DFT results

TiAl2AuS5 (Pmmm, orthorhombic); r2SCAN+rVV10; magnetic moment: 0.00 μB/formula unit
AuNi (P4/nmm, tetragonal); r2SCAN+rVV10 (remark: other calculations of this phase find no net moment); net magnetic moment: 0.68 μB/formula unit
AlV2As3 (Cm, monoclinic); r2SCAN+rVV10; magnetic moment: 0.00 μB per formula unit
BiF5 (P4bm, tetragonal); r2SCAN+D4; total spin moment: 0.00 μB/formula unit
LiSn (R-3m); r²SCAN; total spin moment: 0.00 μB per formula unit
V2Mo2S3Te5 (P3m1, trigonal); r2SCAN+rVV10 (remark: another spin order may be lower); net moment per formula unit: 2.00 μB
ZnCdMg2S4 (Pmn21, orthorhombic); r2SCAN+rVV10; magnetic moment: 0.00 μB/formula unit
Sn6NbZr3Y6 (P312, trigonal); r²SCAN (remark: the magnetic order is undecided); net magnetisation per formula unit: 0.00 μB
Mo3Se3Br (R-3, rhombohedral); r2SCAN+rVV10 (remark: the magnetic order is undecided); magnetic moment: 0.90 μB/formula unit
Mo2SrO5 (Cm, monoclinic); r²SCAN; total spin moment per formula unit: 0.00 μB
Fe7Mn (Cmmm, orthorhombic); LDA (remark: another spin order may be lower); magnetic moment per formula unit: 16.33 μB
PBr3Cl14 (R3, rhombohedral); r2SCAN+D4; magnetic moment per formula unit: 0.00 μB
ZnCaP2 (R-3m, rhombohedral); r²SCAN; total magnetic moment: 0.00 μB per formula unit
AuPt2Lu (I4/mmm, tetragonal); r²SCAN; total magnetic moment: 0.00 μB per formula unit
L12 Au3Ag; r²SCAN; total magnetic moment: 0.00 μB per formula unit
Nb2TiEuN4 (P-3m1, trigonal); r²SCAN; magnetic moment per formula unit: 7.02 μB